CdSiP2 (I-42d), +1.2% uniaxial strain along [110]
functional: r²SCAN
mean strain normal to the load axis: -0.366 %

Rh2Pd3 (R-3m, no. 166), under uniaxial strain of +0.8% in the [1-100] direction
functional: r²SCAN
mean strain normal to the load axis: -0.260 %

Ta8Hg (I4/mmm, no. 139), under uniaxial strain of +0.8% in the [110] direction
functional: r²SCAN
mean strain normal to the load axis: -0.261 %

Ru4IrCo (P3m1, no. 156), under uniaxial strain of -0.8% in the [11-20] direction
functional: GGA-PBEsol
mean strain normal to the load axis: 0.193 %

PbGeSeO6 (P312, no. 149), under uniaxial strain of +1.5% in the [0001] direction
functional: HSE
mean strain normal to the load axis: -0.233 %

LuTi2Ga4 (I4/mmm, no. 139), under uniaxial strain of +2.4% in the [001] direction
functional: r²SCAN
mean strain normal to the load axis: -0.499 %

LuScB2O6 (R-3, no. 148), under uniaxial strain of -0.5% in the [0001] direction
functional: HSE
mean strain normal to the load axis: 0.121 %

Sc2InSe (R-3m, no. 166), under uniaxial strain of -1.5% in the [11-20] direction
functional: r²SCAN
mean strain normal to the load axis: 0.470 %